Computed values

Y3Au5 [P-62m], (10-10) surface, 6.3 Å film | r2SCAN meta-GGA | work function: 3.55 eV
(11-21) YPtSn surface [P-62m], 2 Pt termination above 2 Y | r2SCAN meta-GGA | work function: 3.62 eV
(01-12) Y2Rh3Pt surface [R-3m], half a layer of Y termination above 2 Rh | r2SCAN meta-GGA | work function: 3.53 eV
(100) YNiGa surface [Pnma], Y termination above Y | r2SCAN meta-GGA | work function: 3.06 eV
(211) ErZrRu2 surface [Fm-3m] | r²SCAN+U | work function: 3.41 eV
(112) Fe8Al2Si surface [C2/m], Fe8Al2Si termination above Fe8Al2Si | r2SCAN meta-GGA | work function: 4.69 eV
LaYO2, slab cut parallel to the (11-20) plane, roughly 13 angstroms thick, using the ordered phase's crystallographic axes | HSE12+SOC | work function: 2.24 eV
(001) Pd2Au3 surface [Cmcm] | r2SCAN meta-GGA | work function: 5.29 eV
AlB2, slab cut parallel to the (10-11) plane, thickness ≈ 10 Å, Ti substituted for the outermost Al | DFT-LDA | work function: 4.41 eV
(100) HfTe4 surface [P4/mcc], Te termination above Te and Hf | r²SCAN+rVV10 | work function: 5.04 eV
(061) Li4SrCu2 surface [Cmmm] | r2SCAN meta-GGA | work function: 2.87 eV
(011) Zr2Ni7 surface [C2/m], without spin polarization | r2SCAN meta-GGA | work function: 4.21 eV